{"compound": "TlBr₅", "space_group": "Cm", "method": "r2SCAN+rVV10", "conduction-band mass along the layers [m₀]": 2.5, "electron density-of-states effective mass [m₀]": 3.7, "effective conduction band density of states (300 K) [cm⁻³]": 1.8e+20, "spacing of the two lowest CBs [eV]": 0.26, "hole eff. mass [m₀]": 1.5, "m_h* (∥ layers) [m₀]": 1.1}
{"compound": "MgSnI4", "space_group": "C2/m", "method": "r2SCAN+rVV10", "conduction-band mass along the layers [m₀]": 0.31, "electron density-of-states effective mass [m₀]": 1.0, "effective conduction band density of states (300 K) [cm⁻³]": 2.5e+19, "spacing of the two lowest CBs [eV]": 0.57, "hole eff. mass [m₀]": 0.66, "m_h* (∥ layers) [m₀]": 0.56}
{"compound": "HoBiI₆", "space_group": "C2", "method": "r2SCAN+rVV10", "conduction-band mass along the layers [m₀]": 1.9, "electron density-of-states effective mass [m₀]": 2.5, "effective conduction band density of states (300 K) [cm⁻³]": 9.9e+19, "spacing of the two lowest CBs [eV]": 0.16, "hole eff. mass [m₀]": 1.5, "m_h* (∥ layers) [m₀]": 1.5}
{"compound": "DyPSe₄", "space_group": "P1̄", "method": "r2SCAN+rVV10", "conduction-band mass along the layers [m₀]": 0.59, "electron density-of-states effective mass [m₀]": 1.3, "effective conduction band density of states (300 K) [cm⁻³]": 3.6e+19, "spacing of the two lowest CBs [eV]": 0.56, "hole eff. mass [m₀]": 1.6, "m_h* (∥ layers) [m₀]": 1.5}
{"compound": "MnTa₂S₆", "space_group": "C2/m", "method": "r2SCAN+rVV10", "conduction-band mass along the layers [m₀]": 1.9, "electron density-of-states effective mass [m₀]": 4.9, "effective conduction band density of states (300 K) [cm⁻³]": 2.8e+20, "energy separation to the next conduction band of the same spin [eV]": 0.17, "hole eff. mass [m₀]": 3.5, "m_h* (∥ layers) [m₀]": 2.5}
{"compound": "C₆H₈BaN₆O₈", "space_group": "P1̄", "method": "r2SCAN+rVV10", "conduction-band mass along the layers [m₀]": 4.6, "electron density-of-states effective mass [m₀]": 7.9, "effective conduction band density of states (300 K) [cm⁻³]": 5.6e+20, "spacing of the two lowest CBs [eV]": 0.04, "hole eff. mass [m₀]": 26, "m_h* (∥ layers) [m₀]": 25}
{"compound": "EuFe₂Cl₈", "space_group": "P2/c", "method": "r2SCAN+U+rVV10", "conduction-band mass along the layers [m₀]": 7.2, "electron density-of-states effective mass [m₀]": 8.6, "effective conduction band density of states (300 K) [cm⁻³]": 6.3e+20, "energy separation to the next conduction band of the same spin [eV]": 0.00, "hole DOS mass m_dh [m₀]": 19, "valence band effective density of states N_v at 300 K [cm⁻³]": 2e+21}